Computed values

tetragonal intermetallic CsRbCa2Bi2 (space group P4mm, No. 99) / MACE-MPA-0 (machine-learned potential) / ΔHf -0.7 eV per atom